DFT (r2SCAN) predicts that KEu(SeO3)2 (C2/c) has an effective electron mass at 5° to the ab-plane normal of 27 m₀ and an electron mass parallel to the b-axis of 50 m₀. r2SCAN+rVV10 gives Np2PaNa2Se6 (#12) an electron mass parallel to the b-axis of 1.4 m₀, a me* at 15° from [10−1] of 1.5 m₀ and a me* at 14° from [101] of 1.5 m₀. r2SCAN+rVV10 gives TlNaO (#59) an electron mass parallel to the b-axis of 0.35 m₀, an electron m* (∥ a) of 0.80 m₀ and an electron mass parallel to the c-axis of 1.7 m₀. r2SCAN+rVV10 gives PdSe2Br6 (P-1) a conduction-band effective mass at 12° from the c axis of 0.93 m₀, a me* at 30° from [111] of 2.8 m₀ and a me* at 14° from [1−10] of 4.4 m₀. r2SCAN+rVV10 gives C11H19NO (P-1) an effective mass of electrons at an angle of 12° to the crystallographic a axis of 1.3 m₀, an effective electron mass at 16° to the b* axis of 2.4 m₀ and an effective electron mass at 4° to the ab-plane normal of 16 m₀. r2SCAN+rVV10 predicts that C16H26N2O7 (P1) has an electron effective mass at 2° from the normal to the bc plane of 9.3 m₀ and an electron effective mass at 2° from the b axis of 43 m₀. DFT (r2SCAN) gives K2Li2CeO4 (C2/m) an electron mass parallel to the b-axis of 10 m₀. r2SCAN+rVV10 gives SnIn2GeBr6 (#99) a me* in the ab plane of 0.19 m₀ and an electron mass parallel to the c-axis of 0.83 m₀. DFT (r2SCAN) predicts that FrBiS2O8 (#148) has a me* in the ab plane of 0.82 m₀ and an electron mass parallel to the c-axis of 1.4 m₀. r2SCAN+U predicts that VLi2Br2Cl2 (#65) has an electron mass parallel to the c-axis of 1.6 m₀, an electron mass parallel to the b-axis of 14 m₀ and an electron m* (∥ a) of 20 m₀. DFT (r2SCAN) gives Mg3Zn3As4 (Cm) a conduction-band effective mass at 11° from the c axis of 0.13 m₀ and a me* perpendicular to that axis of 0.17 m₀. r2SCAN+rVV10 predicts that NdBaLiS3 (#62) has an electron mass parallel to the b-axis of 0.32 m₀, an electron mass parallel to the c-axis of 0.61 m₀ and an electron m* (∥ a) of 0.76 m₀. r2SCAN+rVV10 predicts that CeTl9Te6 (#87) has a me* in the ab plane of 0.27 m₀ and an electron mass parallel to the c-axis of 0.16 m₀. DFT (r2SCAN) gives CrMgO4 (#63) an electron mass parallel to the c-axis of 2.4 m₀, an electron mass parallel to the b-axis of 2.6 m₀ and an electron m* (∥ a) of 6.1 m₀. DFT (r2SCAN) gives MgAu2S4O16 (#43) an electron m* (∥ a) of 5.5 m₀ and an electron mass parallel to the c-axis of 16 m₀. DFT (r2SCAN) gives Cu2LuLaO2S2 (#99) a me* in the ab plane of 0.31 m₀ and an electron mass parallel to the c-axis of 0.69 m₀.